compound  space group  system  theory  result  experiment
BaHSeI  C2/m  -  DFT-r2SCAN  D_calc 3.99 g cm⁻³; formation energy with respect to competing phases 12 meV/atom; cohesive energy 3.42 eV atom⁻¹  -
ReTc2C  P-6m2  -  isotropic Eliashberg theory in r²SCAN  r2SCAN superconducting transition temperature from isotropic Eliashberg theory 0.8 K  -
ThTc2Si2  I4/mmm  -  DFT-PBE  D_calc 8.99 g cm⁻³; formation energy with respect to competing phases 7 meV/atom; cohesive energy 6.50 eV atom⁻¹; D(E_F) 1.01 per eV per atom  -
YScGaN3  P3m1  -  DFT-PBEsol  total (electronic + ionic) dielectric constant 50.2  -
LiCuO2  P42/mmc  -  DFT-r2SCAN  D_calc 4.36 g cm⁻³; cohesive energy 4.00 eV atom⁻¹  -
Mg2RuH4  Cmcm  -  DD-r²SCANH with spin-orbit coupling  computed VBM–CBM gap 2.02 eV  -
VF2  P42/mnm  -  r²SCAN+U  current spin polarization along the optimal direction 0.0 %; maximum altermagnetic spin splitting 0.00 eV; average altermagnetic spin splitting 0.000 eV; E(lowest non-altermagnetic order) − E(lowest altermagnetic order) -4.4 meV per magnetic atom  -
Co3Ni4Sn  Fmmm  double counting: fixed, kelvin: 600  PBEsol+DMFT at 600 K with a fixed double counting, paramagnetic  DMFT bandgap E_g in the PM phase 0.0 eV; m*/m_DFT from DMFT 2.8; γ per formula unit (DMFT) 155.6 mJ/(mol K²); maximum persistent local magnetic moment along one axis in the paramagnetic state (DMFT) 1.4 μB; largest DMFT instantaneous on-site magnetic moment (z component) 1.80 μB  -
CuAu-ordered GaP0.5As0.5  -  Ge_Ga, x_Ge = 12.5%  DFT-PBEsol  cell length a 3.949 Å; c-axis length 5.542 Å; ⟨d_NN⟩ (dopant site, 4-fold coordination) 2.452 Å; lattice volume change on a per-atom basis 1.250 %  -
ordered Cs0.5K0.5  P4/mmm  (110) facet, thickness t = 12.2 Å  DFT-PBEsol  specific surface energy 0.09 J/m^2  -
NaSrFeF6  P212121  -  r²SCAN+U  enthalpy of formation -3.28 eV atom⁻¹  -
CsCo2F7  I4/mcm  -  r²SCAN+U  enthalpy of formation -2.36 eV atom⁻¹  -
zinc-blende CdSe  F-43m  +1% biaxial strain in the (001) plane  HSEsol  computed lowest direct band-gap energy E_dir 1.377 eV  unstrained CdSe (sphalerite, F-43m): band gap = 1.7 eV (300 K, direct)
ZrO2  Pca21  -  DFT-r2SCAN  D_calc 5.99 g cm⁻³; formation energy with respect to competing phases 17 meV/atom; cohesive energy 7.52 eV atom⁻¹  ZrO2 (monoclinic, P21/c): density = 5.65 g/cm³, cohesive energy = 7.562 eV per atom (0 K)
SrO2  Pa-3  -  DFT-HSE06  enthalpy of formation -1.85 eV atom⁻¹  SrO2 (I4/mmm): formation enthalpy = -633.4 kJ/mol (298 K)
VW2MoC4  Pmm2  -  SevenNet-0 (machine-learned potential)  V/N 10.2 Å3/atom  -